First-principles data

sodium zinc scandium fluoride NaZnScF$_{6}$ (P4$_{2}$nm) | r²SCAN | cell volume 229.7 Å³ | number of atoms in the cell 18
Sr-Ni-Cu compound Sr$_{2}$NiCu (R3m) | r²SCAN+rVV10 | cell volume V (hexagonal axes) 352.4 Å³ | number of formula units Z 3 | volume per atom 29.37 Å³
Mg-Ni-Au compound Mg$_{2}$NiAu$_{4}$ (I4/mmm) | r²SCAN+rVV10 | unit-cell volume 239.0 Å³ | number of atoms in the cell 14 | volume per atom 17.07 Å³
Fe$_{2}$O(SO$_{4}$)$_{2}$ (C2/m) | r²SCAN+U | unit cell volume 621.4 Å³ | number of formula units Z 4 | volume per atom 11.95 Å³
Lu-Ag-Al compound LuAg$_{2}$Al (Fm$\bar{3}$m) | r²SCAN | cell volume V 300.3 Å³ | number of formula units Z 4
Hg$_{3}$Sn$_{2}$S$_{2}$Te$_{3}$ (R3m) | PET-OMat-S (machine-learned potential) | unit-cell volume (hexagonal axes, 30 atoms) 819.0 Å³
NiGe2 (I4/mcm) | r²SCAN | cell volume (Z = 4) 172.0 Å³
strontium aluminum niobium oxide Sr$_{2}$AlNbO$_{6}$ (P4/mmm) | HSE06 | unit cell volume 119.6 Å³ | number of formula units Z 1
Ru2NiSn (P4/mmm) | LDA | unit cell volume (4 atoms) 55.18 Å³
RhPt2Ni (P3m1) | r²SCAN | unit-cell volume (4 atoms) 56.59 Å³ | volume per atom 14.15 Å³
monoclinic S1 Sb2 Se1 Te1 (C2/m) | r²SCAN+D3(BJ) | unit-cell volume (Z = 4) 562.0 Å³
zirconium boride ZrB$_{12}$ (Fm$\bar{3}$m) | r²SCANh | cell volume V (Z = 4) 402.5 Å³